Computed values

We ran r2SCAN on BaMg4Pd2 in P42/mnm, #136 and found that its plasma frequency is 4.42 eV, its √⟨v_F²⟩ is 6.52 ×10⁵ m/s, its product of electrical resistivity ρ and carrier mean free path λ is 17.6 ×10⁻¹⁶ Ω m², its ωp,min is 4.02 eV, its plasma frequency along the direction where it is highest is 5.13 eV and its resistivity scaling figure of merit ρλ for the best axis is 13.2 ×10⁻¹⁶ Ω m².
When Ti2CAs in R3m, #160 is calculated with r2SCAN, the rigidity modulus is 65.7 GPa, the Young modulus is 175 GPa, the Poisson's coefficient ν is 0.33, the ρ is 5.72 g cm⁻³, the bulk modulus −V(∂P/∂V) is 173 GPa and the elastic anisotropy index Aᵁ is 2.1.
We ran HSE06 on MgGa2SiAs4 in I-42m and found that its theoretical smallest valence-to-conduction band separation at the same k-point is 1.53 eV, its ρ is 4.40 g cm⁻³ and its energy relative to competing phases is 14 meV atom⁻¹.
We ran r2SCAN on the (100) surface of CaSeO3 in P21/c and found that its surface electron affinity (semilocal DFT) is 1.34 eV and its surface ionization energy (IE) calculated with a semilocal XC functional is 6.16 eV.
We ran HSE06 on ZnRu7Si8 in Fd-3m (far pair) (remark: doubtful: it includes the strain energy of another functional's geometry) and found that its pair binding energy (negative = bound) is -0.109 eV.
When Ge7Si25 (02-3) in P1, #1 (outermost layer Ge5Si11, subsurface Ge2Si14) is calculated with r2SCAN, the WF is 4.80 eV.
When Li3N in Pm-3m, #221 (+1% uniaxial strain along [001]) is calculated with PBEsol, the strain energy per atom is 0.478 meV atom⁻¹ and the tension-positive uniaxial stress is 1.083 GPa.
When KIn4 in I4/mmm, #139 is calculated with r2SCAN, the rigidity modulus is 14.5 GPa, the Young modulus is 37.8 GPa, the Poisson's coefficient ν is 0.30, the ρ is 5.53 g cm⁻³, the bulk modulus −V(∂P/∂V) is 31.8 GPa and the elastic anisotropy index Aᵁ is 0.33.
We ran r2SCAN on Ti2Mn2RhIrSi2 in P-4m2 and found that its net spin moment is 0.00 Bohr magnetons per atom.
When Mg2STe (110) in I-42d, #122 (4.3 Å film) is calculated with PBEsol, the γ_surf is 0.39 J/m².
We ran r2SCAN on Cu2InAlSeS3 in P1 and found that its strongest infrared line wavenumber is 422 cm⁻¹, its IIR of the strongest band is 465 km/mol, its combined IR intensity of all vibrational modes is 2112 km/mol and its highest infrared-active longitudinal optical mode frequency is 447 cm⁻¹.
When NiSnO3 (0001) in R-3, #148 (9.2 Å film) is calculated with r2SCAN, the surface electron affinity (EA) is 4.63 eV.
We ran r2SCAN on BaRhPt2Ga4 in R-3m and found that its mean net atomic charge of Ba from Bader analysis is 1.22 e, its mean net atomic charge of Rh from Bader analysis is -0.52 e, its mean net atomic charge of Pt from Bader analysis is -1.21 e and its mean net atomic charge of Ga from Bader analysis is 0.43 e.
We ran the study of a defect (r²SCAN, against HSE06's band edges) on iron replacing aluminum (Fe_Al) in AlN in Fm-3m, #225 and found that its defect formation energy for a midgap Fermi level, minimized over the allowed atomic chemical potentials is 1.16 eV.
When Ta2GaB in R3m (on the lattice of Ta2GaC) is calculated with PBEsol, the lowest zone-centre optic mode frequency (negative when imaginary) is 119.3 cm⁻¹.
When 1L-SnS in contact with Ti(0001) is calculated with r²SCAN+rVV10 (remark: the sheet didn't stay whole), the work of adhesion W_adh for rigid separation is 5.061 J/m², the contact work function is 4.633 eV and the sheet-induced vacuum level shift is -0.306 eV.
We ran r²SCAN+rVV10 on RhOF in Pmmn, #59 and found that its EFG Vzz (Rh) is 1.61 ×10²¹ V/m², its Rh quadrupolar asymmetry parameter ηQ is 0.13, its EFG Vzz (O) is -3.16 ×10²¹ V/m², its O quadrupolar asymmetry parameter ηQ is 0.73, its size of the O NMR quadrupolar coupling CQ is 1.96 MHz and its highest O NQR frequency is 0.541 MHz.
When Fe3CoP2 in Pmc21, #26 is calculated with r2SCAN, the magnetic moment on the cobalt atom is 1.33 μ_B.
When MgNi9Sb2 in P4/mmm, #123 is calculated with r2SCAN (remark: metallic, and in good metals electrons carry most of the heat), the ratio of bulk modulus to shear modulus is 2.03, the longitudinal acoustic velocity is 5.65 km s⁻¹, the transverse sound velocity is 3.08 km s⁻¹, the Debye velocity is 3.44 km s⁻¹, the Debye temperature TD is 444 K and the κL,min is 1.2 W/(m K).
We ran dielectric-dependent PBE0 on amorphous P0.9B0.1O2.4 on Ge (remark: a learned potential made the glass; this method failed its lab check) and found that its theoretical forbidden gap width of the dielectric is 9.626 eV.
We ran PBEsol on VPt in Pm-3m, #221 and found that its net spin moment is 1.05 Bohr magnetons per atom.
We ran r2SCAN on an yttrium–calcium defect pair (Y_Hf–Ca_Hf) in baddeleyite-type HfO2 and found that its metastable ε(2−/3−) − Ev is 0.55 eV.
When Cd(0001) bonded to orthorhombic perovskite-structured LaScO3(100) is calculated with r²SCAN+rVV10 (remark: this method failed a lab check: a work of adhesion's change between two substrates), the interfacial work of separation is 0.690 J/m², the work of adhesion (limited to the metal's work of cohesion) is 0.686 J/m² and the contact angle θ is 60.5 deg.
When HfTa3Ga2 in Fmm2 is calculated with r2SCAN, the Im ε_inter at ħω = 3 eV is 17 and the Im ε_inter at ħω = 5 eV is 8.8.